r²SCAN predicts that BiTi2Hf [P4/mmm] has an electronic density of states at the Fermi level N(EF) of 0.82 per eV per atom.
r²SCAN gives Y2ZrAs3 [I4/mmm] an electronic density of states at the Fermi level N(EF) of 0.28 per eV per atom.
r²SCAN predicts that MnCrSrP2 [I-4m2] has an electronic density of states at the Fermi level N(EF) of 0.24 per eV per atom.
r²SCAN predicts that Y3Ru2Ge3 [Cmcm] has an electronic density of states at the Fermi level N(EF) of 0.38 per eV per atom.
r²SCAN predicts that Sr3In4Al2 [Cm] has an electronic density of states at the Fermi level N(EF) of 0.26 per eV per atom.
r²SCAN predicts that RhNi4Nb [F-43m] has an electronic density of states at the Fermi level N(EF) of 0.61 per eV per atom.
r²SCAN gives AlGaAu2 [R3m] an electronic density of states at the Fermi level N(EF) of 0.32 per eV per atom.
r²SCAN predicts that La2Cu2Ag [Cmmm] has an electronic density of states at the Fermi level N(EF) of 0.66 per eV per atom.
r²SCAN gives YMg4Pt15 [P4/mmm] an electronic density of states at the Fermi level N(EF) of 0.91 per eV per atom.
r²SCAN predicts that Al4Cu2Mg8Si7 [Pm] has an electronic density of states at the Fermi level N(EF) of 0.22 per eV per atom.
r²SCAN gives InPd7Sb2P2 [I4/mmm] an electronic density of states at the Fermi level N(EF) of 0.31 per eV per atom.
r²SCAN gives InCu2SrS4 [I-42m] an electronic density of states at the Fermi level N(EF) of 0.44 per eV per atom.
r²SCAN predicts that Ni4BP [C2/c] has an electronic density of states at the Fermi level N(EF) of 0.49 per eV per atom.
r²SCAN gives YCa3B24 [Cmmm] an electronic density of states at the Fermi level N(EF) of 0.051 per eV per atom.
r²SCAN gives SnMg15 [P-6m2] an electronic density of states at the Fermi level N(EF) of 0.40 per eV per atom.
r²SCAN gives AlGa5Zr4 [P4/m] an electronic density of states at the Fermi level N(EF) of 0.49 per eV per atom.
r²SCAN predicts that AlZrHfSc [Pmmm] has an electronic density of states at the Fermi level N(EF) of 0.89 per eV per atom.
r²SCAN gives GaCu2Ca2 [C2/c] an electronic density of states at the Fermi level N(EF) of 0.57 per eV per atom.
r²SCAN gives Ni12Ti3Si [P4/mmm] an electronic density of states at the Fermi level N(EF) of 0.11 per eV per atom.
r²SCAN predicts that Ti3V2Al3 [Immm] has an electronic density of states at the Fermi level N(EF) of 0.62 per eV per atom.
r²SCAN gives SrYSi2 [Amm2] an electronic density of states at the Fermi level N(EF) of 0.43 per eV per atom.
r2SCAN+U predicts that Mn2CuO6 [P-31m] has an electronic density of states at the Fermi level N(EF) of 0.41 per eV per atom.
r²SCAN predicts that AgMgAs [Pnma] has an electronic density of states at the Fermi level N(EF) of 0.007 per eV per atom.
r²SCAN predicts that Fe4NbMg [F-43m] has an electronic density of states at the Fermi level N(EF) of 0.33 per eV per atom.